Simulation summary

r2SCAN+rVV10 gives KNa<sub>3</sub>TeO<sub>5</sub> in C2/m, no. 12 a compression modulus of 54 GPa. PET-OMAD-S (machine-learned potential) gives MgB<sub>2</sub>SnO<sub>6</sub> in R-3, no. 148 a compression modulus of 146 GPa. Experimentally, ZnO (P63mc) has a bulk modulus of 144 GPa. GGA-PBEsol gives zincblende zinc monoxide a compression modulus of 147 GPa. GGA-PBEsol predicts that TiSiC<sub>2</sub> in P-4m2, no. 115 has a compression modulus of 190 GPa. GGA-PBEsol predicts that B<sub>2</sub>AsSb in P-4m2, no. 115 has a compression modulus of 120 GPa. Experimentally, HfS2 (P-3m1) has a bulk modulus of 31.9 GPa. PET-OMAD-S (machine-learned potential) gives hafnium(IV) sulfide in P2<sub>1</sub>/c, no. 14 a compression modulus of 68 GPa. r²SCAN gives cadmium orthoarsenate in C2/m, no. 12 a compression modulus of 76 GPa. r²SCAN predicts that Co<sub>3</sub>O<sub>5</sub>(OH) in Pmn2<sub>1</sub>, no. 31 has a compression modulus of 243 GPa.